Computed values

BaIn$_{7}$Sn$_{5}$ (space group Imm2, No. 44)
functional: r²SCAN
Ba 5d partial density of states at the Fermi level per eV per Ba atom: 0.39
In 5s partial density of states at the Fermi level per eV per In atom: 0.13
In 5p partial density of states at the Fermi level per eV per In atom: 0.28
Sn 5s partial density of states at the Fermi level per eV per Sn atom: 0.094
Sn 5p partial density of states at the Fermi level per eV per Sn atom: 0.38

W$_{2}$Ru$_{3}$Os$_{3}$ (space group P$\bar{3}$m1, No. 164)
functional: PBEsol
magnetic moment per atom: 0.00 μB/atom

Hf$_{5}$Ni$_{2}$Pt (space group Ibam, No. 72)
functional: r²SCAN
DOS at the Fermi level: 0.96 per eV per atom

Tm3Ru (space group Pnma)
functional: r²SCAN
stiffness coefficient c$_{11}$: 109 GPa
stiffness coefficient c$_{12}$: 52.5 GPa
stiffness coefficient c$_{13}$: 57.7 GPa
stiffness coefficient c$_{22}$: 109 GPa
stiffness coefficient c$_{23}$: 41.5 GPa
stiffness coefficient c$_{33}$: 108 GPa

SrMgNI (space group P-6m2)
functional: TASK
conduction-band effective mass: 0.28 mₑ

Ti3Ni12Sb (space group P4/mmm)
functional: r²SCAN
DOS at the Fermi level: 0.40 per eV per atom

HgCu$_{4}$S$_{5}$ (space group I$\bar{4}$, No. 82)
functional: r²SCAN
ρ: 5.471 g/cm3
average nearest-neighbor distance ⟨d$_{NN}$⟩: 2.267 Å
lattice constant a: 8.349 Å
cell parameter along the c axis: 5.356 Å
mean distance d$_{avg}$ of the 4 nearest atoms from the Cu site: 2.245 Å

Ir(111)/WO$_{3}$($\bar{1}$01) interface
functional: r2SCAN+rVV10
remark: this method failed a lab check: a work of adhesion's change between two substrates
work of interfacial separation per unit area: 0.640 J m⁻²
interfacial work of adhesion (bounded above by 2γ of the metal): 0.642 J m⁻²
wetting angle θ: 141 °

Mg$_{5}$Ga (space group Amm2, No. 38)
functional: r²SCAN
DOS at the Fermi level: 0.37 per eV per atom

LiPaTiS$_{4}$ (space group Imma, No. 74)
functional: r²SCAN
Pa-site μ$_{spin}$ magnitude (incl. SOC): 0.47 μ_B
Ti-site μ$_{spin}$ magnitude (incl. SOC): 1.02 μ_B
total spin magnetic moment with spin-orbit coupling: 1.94 μB per formula unit

BaLa (space group P$\bar{6}$m2, No. 187)
functional: PBEsol
remark: doubtful
mean Fermi velocity ⟨v$_{F}$⟩: 2.354 10⁵ m/s

ZrCu$_{3}$ (space group Fm$\bar{3}$m, No. 225)
functional: r²SCAN
Im ε$_{inter}$ at ħω = 3 eV: 10
Im ε$_{inter}$ at ħω = 5 eV: 10

W2SeS3 (space group Pm), S on W's site, site 1b at 0.49 0.5 1.0
functional: r2SCAN+rVV10 with HSE06 band edges
acceptor ionization energy (1-/0): 0.77 eV
trap depth E$_{c}$ − E$_{t}$ (1-/0): 0.77 eV
trap level E$_{t}$ − E$_{v}$ (2-/1-): 1.25 eV
trap depth E$_{c}$ − E$_{t}$ (2-/1-): 0.28 eV

CaYAgTe$_{3}$ (space group C2/m, No. 12)
functional: r2SCAN+rVV10
calculated minimum direct band gap: 0.72 eV
calculated E$_{g}$ (with SOC): 0.49 eV

La$_{7}$C$_{3}$I$_{10}$ (space group P$\bar{1}$, No. 2)
functional: r2SCAN+rVV10
average partial charge on lanthanum by Bader partitioning: 1.61 e
average partial charge on carbon by Bader partitioning: -1.40 e
average partial charge on iodine by Bader partitioning: -0.70 e

BiZnF$_{6}$ (space group P$\bar{3}$1c, No. 163)
functional: r²SCAN
bulk modulus under hydrostatic loading: 22.9 GPa